Simulation summary

Crystal; Symmetry; Theory; Remark; Result
triclinic BaBiO3; #2; DFT-r2SCAN; -; "volume of the conventional unit cell 165.7 Å³; number of atoms in the cell 10"
AlInN2; P-4m2; DFT-PBE; -; unit cell volume (4 atoms) 52.56 Å³
tetragonal HfPd2Cu; #123; PET-OMAD-S (machine-learned potential); -; conventional cell volume (4 atoms) 60.31 Å³
tetragonal BaCd2AgZn; #107; DFT (LDA); -; unit-cell volume (Z = 2) 233.8 Å³
trigonal WCrN2; #156; MACE-MPA-0 (machine-learned potential); doubtful: it relaxed to a cell whose proportions differ from the given one's by over 8%; "unit cell volume 42.08 Å³; number of formula units Z 1"
tetragonal Cr2ZrCN2; #107; DFT-r2SCAN; -; volume of the unit cell (Z = 2) 125.1 Å³
monoclinic CsLiPtSe3; #12; DFT-PBE; -; unit cell volume (Z = 4) 675.1 Å³
orthorhombic Al4PAs3; #25; DFT-r2SCAN; -; "unit-cell volume 177.9 Å³; number of formula units Z 1"
cubic VRhSb; #216; optPBE-vdW; -; "volume of the unit cell 226.5 Å³; number of atoms in the cell 12"
KH; Fm-3m; DFT-r2SCAN; -; "cell volume 181.1 Å³; number of atoms in the cell 8"
trigonal Cu7Ag2; #162; MACE-MPA-0 (machine-learned potential); -; "unit cell volume 121.5 Å³; number of atoms in the cell 9; volume per atom 13.50 Å³"
orthorhombic AuAlSSe; #24; DFT-HSE06; -; "unit-cell volume 358.8 Å³; number of atoms in the cell 16; volume per atom 22.43 Å³"
orthorhombic CsHgGaSn; #62; DFT-r2SCAN; -; "unit-cell volume 605.8 Å³; number of atoms in the cell 16; volume per atom 37.86 Å³"
triclinic C16H22Br6F2As2Sn; #2; rVV10; -; "unit cell volume 662.7 Å³; number of atoms in the cell 49"
tetragonal La2O2Te; #139; HSEsol; -; "cell volume 216.5 Å³; number of formula units Z 2"
InTaN2O; C2/m; DFT-PBEsol; -; unit cell volume (Z = 4) 242.2 Å³